Compound & Space group & Case & Functional & Remark & Result \\
\hline
B4 zinc oxide & - & $\mathrm{v_{Zn}}$-$\mathrm{Cu_{Zn}}$ associate & r2SCAN & - & (0/+) CTL above the VBM -0.14 eV; (-/0) CTL above the VBM 0.22 eV; (2-/-) CTL above the VBM 0.84 eV \\
sulvanite Cu3NbS4 & P-43m & interstitial H & r2SCAN with HSE06 band edges & - & (0/+) CTL above the VBM 1.55 eV; (0/+) CTL below the CBM 1.07 eV; (-/0) CTL above the VBM 1.75 eV; (-/0) CTL below the CBM 0.88 eV \\
ordered Hf$_{0.5}$Zr$_{0.5}$O$_{2}$ & #4 & point defect $\mathrm{Y_{Zr}}$ & r2SCAN with HSE06 band edges & - & (-/0) CTL above the VBM 0.76 eV; (-/0) CTL below the CBM 4.94 eV \\
Zr2WO4(PO4)2 & Pbcn & interstitial W & HSE06 & further charges may be stable & (5+/6+) CTL above the VBM 0.34 eV; (5+/6+) CTL below the CBM 4.94 eV; (3+/4+) CTL above the VBM 2.28 eV; (3+/4+) CTL below the CBM 2.99 eV \\
BaCa5Te6 & C2/m & interstitial Te & r2SCAN+rVV10 with HSE06 band edges & - & (0/+) CTL above the VBM 0.19 eV; (0/+) CTL below the CBM 2.07 eV \\
Bi$_{3}$O$_{2}$S$_{3}$ & #139 & point defect $\mathrm{v_{O}}$ & DD-RSH-CAM & - & (+/2+) CTL above the VBM 0.77 eV; (+/2+) CTL below the CBM 0.00 eV; (0/+) CTL above the VBM 0.77 eV; (0/+) CTL below the CBM 0.00 eV \\
rock-salt barium sulfide & #225 & point defect $\mathrm{O_{S}}$ & DD-RSH-CAM & further charges may be stable & (0/2+) CTL above the VBM 1.23 eV; (0/2+) CTL below the CBM 2.66 eV \\
Ba$_{3}$Sn$_{2}$ & #96 & point defect $\mathrm{Ga_{Sn}}$ & r2SCAN with HSE06 band edges & - & (0/+) CTL above the VBM 0.28 eV; (0/+) CTL below the CBM 0.47 eV; (-/0) CTL above the VBM 0.45 eV; (-/0) CTL below the CBM 0.30 eV \\